Computed values

La$_2$ScSbO$_7$ (No. 74), mobile holes (h⁺); r2SCAN + spin-orbit coupling; maximum S²σ/τ at 300 K 7.3 ×10¹⁰ W/(m K² s); maximum S²σ/τ at 600 K 15 ×10¹⁰ W/(m K² s); maximum S²σ/τ at 900 K 19 ×10¹⁰ W/(m K² s)
LaTa$_3$O$_9$ (No. 12), mobile holes (h⁺); HSE06 + spin-orbit coupling; maximum S²σ/τ at 300 K 17 ×10¹⁰ W/(m K² s); maximum S²σ/τ at 600 K 24 ×10¹⁰ W/(m K² s); maximum S²σ/τ at 900 K 31 ×10¹⁰ W/(m K² s)
chalcopyrite MgSnAs$_2$, mobile holes (h⁺); r2SCAN + spin-orbit coupling (remark: The undoped crystal's own electrons and holes change the coefficient by 10 μV/K or more up to 10¹⁸ per cm³ at 900 K, and the second set's often at heavier doping and lower temperature too. Those values hang on the gap, and on giving electrons and holes the same relaxation time. r2SCAN usually makes a gap too narrow. HSE06 gives these bands a gap of 1.25 eV); maximum S²σ/τ at 300 K 8.6 ×10¹⁰ W/(m K² s); maximum S²σ/τ at 600 K 30 ×10¹⁰ W/(m K² s); maximum S²σ/τ at 900 K 54 ×10¹⁰ W/(m K² s)
Lu$_2$O$_2$S (lutetium oxysulfide) (No. 164), conduction electrons; r2SCAN + spin-orbit coupling; maximum S²σ/τ at 300 K 9.4 ×10¹⁰ W/(m K² s); maximum S²σ/τ at 600 K 26 ×10¹⁰ W/(m K² s); maximum S²σ/τ at 900 K 48 ×10¹⁰ W/(m K² s)
YInS$_2$ (No. 160), conduction electrons; r2SCAN + spin-orbit coupling (remark: The undoped crystal's own electrons and holes change the coefficient by 10 μV/K or more up to 10¹⁸ per cm³ at 900 K, and the second set's often at heavier doping and lower temperature too. Those values hang on the gap, and on giving electrons and holes the same relaxation time. r2SCAN usually makes a gap too narrow. HSE06 gives these bands a gap of 1.46 eV); maximum S²σ/τ at 300 K 21 ×10¹⁰ W/(m K² s); maximum S²σ/τ at 600 K 50 ×10¹⁰ W/(m K² s); maximum S²σ/τ at 900 K 70 ×10¹⁰ W/(m K² s)
GaSnF4 (C2/m), electrons; HSE06 + spin-orbit coupling; maximum S²σ/τ at 300 K 11 ×10¹⁰ W/(m K² s); maximum S²σ/τ at 600 K 31 ×10¹⁰ W/(m K² s); maximum S²σ/τ at 900 K 46 ×10¹⁰ W/(m K² s)
Cs3CdH5 (I4/mcm), holes; HSE06 + spin-orbit coupling; maximum S²σ/τ at 300 K 3.6 ×10¹⁰ W/(m K² s); maximum S²σ/τ at 600 K 9.7 ×10¹⁰ W/(m K² s); maximum S²σ/τ at 900 K 16 ×10¹⁰ W/(m K² s)
YGaI (No. 164), mobile holes (h⁺); r2SCAN + spin-orbit coupling (remark: The undoped crystal's own electrons and holes change the coefficient by 10 μV/K or more up to 10²¹ per cm³ at 300 K, up to 10²¹ at 600 K and up to 10²¹ at 900 K, and the second set's often at heavier doping and lower temperature too. Those values, of which some even have their sign reversed, hang on the overlap, and on giving electrons and holes the same relaxation time. r2SCAN can close a real gap. HSE06 gives these bands no gap); maximum S²σ/τ at 300 K 0.13 ×10¹⁰ W/(m K² s)
ZrNbO4F (P2221), electrons; HSE06 + spin-orbit coupling; maximum S²σ/τ at 300 K 14 ×10¹⁰ W/(m K² s); maximum S²σ/τ at 600 K 32 ×10¹⁰ W/(m K² s); maximum S²σ/τ at 900 K 45 ×10¹⁰ W/(m K² s)
Ba$_2$PO$_3$N (No. 62), conduction electrons; r2SCAN + spin-orbit coupling; maximum S²σ/τ at 300 K 9.5 ×10¹⁰ W/(m K² s); maximum S²σ/τ at 600 K 23 ×10¹⁰ W/(m K² s); maximum S²σ/τ at 900 K 35 ×10¹⁰ W/(m K² s)
AgTaF6 (R-3), electrons; r2SCAN + spin-orbit coupling (remark: The electrons are so heavy that they may hop rather than move in bands, which the calculation assumes); maximum S²σ/τ at 300 K 9.7 ×10¹⁰ W/(m K² s); maximum S²σ/τ at 600 K 8.8 ×10¹⁰ W/(m K² s); maximum S²σ/τ at 900 K 6.9 ×10¹⁰ W/(m K² s)
antiperovskite Sr$_3$BiN, conduction electrons; r2SCAN + spin-orbit coupling (remark: The undoped crystal's own electrons and holes change the coefficient by 10 μV/K or more up to 10¹⁸ per cm³ at 600 K and up to 10¹⁹ at 900 K, and the second set's often at heavier doping and lower temperature too. Those values hang on the gap, and on giving electrons and holes the same relaxation time. r2SCAN usually makes a gap too narrow. HSE06 gives these bands a gap of 0.58 eV); maximum S²σ/τ at 300 K 4.4 ×10¹⁰ W/(m K² s); maximum S²σ/τ at 600 K 13 ×10¹⁰ W/(m K² s); maximum S²σ/τ at 900 K 26 ×10¹⁰ W/(m K² s)
alpha-SnO (P4/nmm), electrons; r2SCAN + spin-orbit coupling (remark: The undoped crystal's own electrons and holes change the coefficient by 10 μV/K or more up to 10¹⁹ per cm³ at 300 K, up to 10¹⁹ at 600 K and up to 10²⁰ at 900 K, and the second set's often at heavier doping and lower temperature too. Those values hang on the gap, and on giving electrons and holes the same relaxation time. r2SCAN usually makes a gap too narrow. HSE06 gives these bands a gap of 0.27 eV); maximum S²σ/τ at 300 K 4.7 ×10¹⁰ W/(m K² s); maximum S²σ/τ at 600 K 13 ×10¹⁰ W/(m K² s); maximum S²σ/τ at 900 K 22 ×10¹⁰ W/(m K² s)
Ag$_2$CdSnSe$_4$ (No. 121), conduction electrons; HSE06 + spin-orbit coupling; maximum S²σ/τ at 300 K 1.1 ×10¹⁰ W/(m K² s); maximum S²σ/τ at 600 K 3.2 ×10¹⁰ W/(m K² s); maximum S²σ/τ at 900 K 5.8 ×10¹⁰ W/(m K² s)
Lu$_3$TlC (No. 221), mobile holes (h⁺); HSE06 + spin-orbit coupling; maximum S²σ/τ at 300 K 5.0 ×10¹⁰ W/(m K² s); maximum S²σ/τ at 600 K 18 ×10¹⁰ W/(m K² s); maximum S²σ/τ at 900 K 32 ×10¹⁰ W/(m K² s)
Ag$_3$Sn$_2$Ge$_3$P$_6$ (No. 217), mobile holes (h⁺); HSE06 + spin-orbit coupling; maximum S²σ/τ at 300 K 24 ×10¹⁰ W/(m K² s); maximum S²σ/τ at 600 K 34 ×10¹⁰ W/(m K² s); maximum S²σ/τ at 900 K 39 ×10¹⁰ W/(m K² s)
CsLuS2 (R-3m), holes; r2SCAN + spin-orbit coupling; maximum S²σ/τ at 300 K 7.9 ×10¹⁰ W/(m K² s); maximum S²σ/τ at 600 K 26 ×10¹⁰ W/(m K² s); maximum S²σ/τ at 900 K 47 ×10¹⁰ W/(m K² s)
SrB$_{12}$H$_{12}$ (strontium dodecahydro-closo-dodecaborate) (No. 159), conduction electrons; HSE06 + spin-orbit coupling; maximum S²σ/τ at 300 K 9.5 ×10¹⁰ W/(m K² s); maximum S²σ/τ at 600 K 19 ×10¹⁰ W/(m K² s); maximum S²σ/τ at 900 K 24 ×10¹⁰ W/(m K² s)
Ag2HgSnTe3S (Cm), electron carriers; HSE06 + spin-orbit coupling; maximum S²σ/τ at 300 K 3.3 ×10¹⁰ W/(m K² s); maximum S²σ/τ at 600 K 12 ×10¹⁰ W/(m K² s); maximum S²σ/τ at 900 K 23 ×10¹⁰ W/(m K² s)
BaCuSi$_2$P$_3$ (No. 11), mobile holes (h⁺); HSE06 + spin-orbit coupling; maximum S²σ/τ at 300 K 5.5 ×10¹⁰ W/(m K² s); maximum S²σ/τ at 600 K 16 ×10¹⁰ W/(m K² s); maximum S²σ/τ at 900 K 26 ×10¹⁰ W/(m K² s)
NaB$_3$H$_8$ (sodium octahydrotriborate) (No. 31), mobile holes (h⁺); r2SCAN + spin-orbit coupling; maximum S²σ/τ at 300 K 14 ×10¹⁰ W/(m K² s); maximum S²σ/τ at 600 K 23 ×10¹⁰ W/(m K² s); maximum S²σ/τ at 900 K 27 ×10¹⁰ W/(m K² s)
La$_2$BiO$_5$ (No. 14), conduction electrons; r2SCAN + spin-orbit coupling (remark: The undoped crystal's own electrons and holes change the coefficient by 10 μV/K or more up to 10²⁰ per cm³ at 300 K, up to 10²⁰ at 600 K and up to 10²¹ at 900 K, and the second set's often at heavier doping and lower temperature too. Those values hang on the gap, and on giving electrons and holes the same relaxation time. r2SCAN usually makes a gap too narrow. HSE06 gives these bands a gap of 0.11 eV); maximum S²σ/τ at 300 K 11 ×10¹⁰ W/(m K² s); maximum S²σ/τ at 600 K 12 ×10¹⁰ W/(m K² s); maximum S²σ/τ at 900 K 7.8 ×10¹⁰ W/(m K² s)
SrAlO(BO$_3$) (No. 56), mobile holes (h⁺); r2SCAN + spin-orbit coupling (remark: The holes are so heavy that they may hop rather than move in bands, which the calculation assumes); maximum S²σ/τ at 600 K 8.6 ×10¹⁰ W/(m K² s); maximum S²σ/τ at 900 K 7.5 ×10¹⁰ W/(m K² s)
ZnGeSe$_2$ (No. 156), mobile holes (h⁺); HSE06 + spin-orbit coupling; largest ratio of power factor to scattering time at 300 K with a thermopower of at least 100 μV/K in magnitude 9.8 ×10¹⁰ W/(m K² s)
HgZnS$_2$ (No. 115), conduction electrons; r2SCAN + spin-orbit coupling; maximum S²σ/τ at 300 K 1.3 ×10¹⁰ W/(m K² s); maximum S²σ/τ at 600 K 3.6 ×10¹⁰ W/(m K² s); maximum S²σ/τ at 900 K 6.6 ×10¹⁰ W/(m K² s)
OsPS (No. 14), mobile holes (h⁺); r2SCAN + spin-orbit coupling (remark: The undoped crystal's own electrons and holes change the coefficient by 10 μV/K or more up to 10¹⁹ per cm³ at 900 K, and the second set's often at heavier doping and lower temperature too. Those values hang on the gap, and on giving electrons and holes the same relaxation time. r2SCAN usually makes a gap too narrow. HSE06 gives these bands a gap of 1.56 eV); maximum S²σ/τ at 300 K 34 ×10¹⁰ W/(m K² s); maximum S²σ/τ at 600 K 56 ×10¹⁰ W/(m K² s); maximum S²σ/τ at 900 K 64 ×10¹⁰ W/(m K² s)
Al2AsP (P-4m2), holes; HSE06 + spin-orbit coupling; largest ratio of power factor to scattering time at 300 K with a thermopower of at least 100 μV/K in magnitude 13 ×10¹⁰ W/(m K² s)
Ca2PdF6 (Cmce), holes; r2SCAN + spin-orbit coupling (remark: The undoped crystal's own electrons and holes change the coefficient by 10 μV/K or more up to 10¹⁸ per cm³ at 900 K, and the second set's often at heavier doping and lower temperature too. Those values hang on the gap, and on giving electrons and holes the same relaxation time. r2SCAN usually makes a gap too narrow. HSE06 gives these bands a gap of 3.76 eV; The holes are so heavy that they may hop rather than move in bands, which the calculation assumes); maximum S²σ/τ at 300 K 0.48 ×10¹⁰ W/(m K² s); maximum S²σ/τ at 600 K 0.25 ×10¹⁰ W/(m K² s); maximum S²σ/τ at 900 K 0.17 ×10¹⁰ W/(m K² s)
Ca$_4$SbPO (No. 107), mobile holes (h⁺); HSE06 + spin-orbit coupling; largest ratio of power factor to scattering time at 300 K with a thermopower of at least 100 μV/K in magnitude 4.3 ×10¹⁰ W/(m K² s); largest ratio of power factor to scattering time at 600 K with a thermopower of at least 100 μV/K in magnitude 21 ×10¹⁰ W/(m K² s)
HgCd$_3$Te$_4$ (No. 215), conduction electrons; HSE06 + spin-orbit coupling; largest ratio of power factor to scattering time at 900 K with a thermopower of at least 100 μV/K in magnitude 5.4 ×10¹⁰ W/(m K² s)
InGeO$_3$ (No. 15), mobile holes (h⁺); HSE06 + spin-orbit coupling; maximum S²σ/τ at 300 K 8.3 ×10¹⁰ W/(m K² s); maximum S²σ/τ at 600 K 14 ×10¹⁰ W/(m K² s); maximum S²σ/τ at 900 K 17 ×10¹⁰ W/(m K² s)
Cu$_2$InAlSe$_4$ (No. 121), mobile holes (h⁺); r2SCAN + spin-orbit coupling (remark: The undoped crystal's own electrons and holes change the coefficient by 10 μV/K or more up to 10¹⁹ per cm³ at 600 K and up to 10¹⁹ at 900 K, and the second set's often at heavier doping and lower temperature too. Those values, of which some even have their sign reversed, hang on the gap, and on giving electrons and holes the same relaxation time. r2SCAN usually makes a gap too narrow. HSE06 gives these bands a gap of 1.14 eV); maximum S²σ/τ at 300 K 15 ×10¹⁰ W/(m K² s); maximum S²σ/τ at 600 K 46 ×10¹⁰ W/(m K² s); maximum S²σ/τ at 900 K 72 ×10¹⁰ W/(m K² s)